Compound & Space group & Case & Theory & Remark & Result \\
\hline
black P & - & 600 K & r2SCAN+rVV10 & - & median heat-carrier speed in the most thermally conductive direction 3.5 km/s; median heat-carrier lifetime in the most thermally conductive direction 9.4 ps \\
Ga$_4$Zn$_2$Ta & #139 & - & r²SCAN & - & free-carrier plasma energy without interband screening 6.43 eV; lowest plasmon energy 14.90 eV; opaque-surface solar absorptance α$_{sol}$ 38 %; T$_{lum}$ (film thickness 10 nm) 29 %; width of the energy range where the principal components of Re ε differ in sign 0.00 eV; mean imaginary part of the interband dielectric function from 800 to 2500 nm 30 \\
PtYGe$_2$ & #71 & valence-band holes & r2SCAN + SOC & The undoped crystal's own electrons and holes change the coefficient by 10 μV/K or more up to 10²¹ per cm³ at 300 K, up to 10²¹ at 600 K and up to 10²¹ at 900 K, and the second set's often at heavier doping and lower temperature too. Those values hang on the overlap, and on giving electrons and holes the same relaxation time. HSE06 gives these bands no gap & maximum S²σ/τ at room temperature 0.19 ×10¹⁰ W/(m K² s); maximum S²σ/τ at 600 K 1.3 ×10¹⁰ W/(m K² s); maximum S²σ/τ at 900 K 2.6 ×10¹⁰ W/(m K² s) \\
Zn$_2$GeSiN$_4$ & #4 & 600 K & r²SCAN & - & cubic anharmonic force as a percentage of the harmonic force at classical thermal displacements 19; % of heat-carrying phonon scattering from 4ph processes 7; coherence contribution to lattice thermal conductivity in percent 2 \\
RuSc$_2$Ca & #123 & - & HSE06 & - & wavenumber of the lowest-lying optical phonon at the Brillouin zone centre (negative if imaginary) 83.83 cm^-1 \\
Al$_{25}$Si$_{12.5}$O$_{62.5}$ glass & - & Cu interstitial, ⟨…⟩ over sites & r²SCAN & the same calculation in HSE06 failed its lab check; a learned potential made the glass & (+2/+1) thermodynamic transition level above the valence band edge 0.54 eV; (+1/0) thermodynamic transition level above the valence band edge 3.72 eV; (0/-1) thermodynamic transition level above the valence band edge 2.79 eV; (+1/-1) thermodynamic transition level above the valence band edge 3.25 eV \\
C14H6BiClN2O4 & P-1 & - & r2SCAN+rVV10 & - & E$_{hull}$ 195 meV per atom; cohesive energy of the solid 5.58 eV per atom; mass density 2.73 g/cm3; SOC-corrected formation energy -0.317 eV per atom \\
AgPd2F5 & C2/m & - & r²SCAN & - & calculated VBM–CBM gap 0.7 eV \\
C$_7$H$_{15}$NO$_3$ & #4 & - & r2SCAN+rVV10 & - & V$_{zz}$(N) -0.117 ×10²¹ V/m²; N-site field-gradient asymmetry parameter 0.97; absolute value of eQV_zz/h at the nitrogen nucleus 0.058 MHz; highest-frequency N NQR line 0.058 MHz \\
Rh$_2$LaP & #63 & - & r²SCAN & - & La-5d N(E$_F$) per eV per La atom 0.39; La-4f N(E$_F$) per eV per La atom 0.064; Rh-4d N(E$_F$) per eV per Rh atom 0.44; P-3p N(E$_F$) per eV per P atom 0.25 \\
NiAl(110) on HfO2(210) (polar orthorhombic hafnia structure) & - & - & r2SCAN+rVV10 & this method failed a lab check: a work of adhesion's change between two substrates & interfacial work of separation 1.20 J/m²; interfacial work of adhesion (bounded above by 2γ of the metal) 1.20 J/m²; Young's contact angle 114 deg \\
GaMg$_2$PN$_4$ & #31 & Zn replacing Ga & HSE06 & further charges may be stable & (0/-1) thermodynamic transition level above the valence band edge 0.59 eV; (0/-1) thermodynamic transition level below the conduction band edge 3.45 eV \\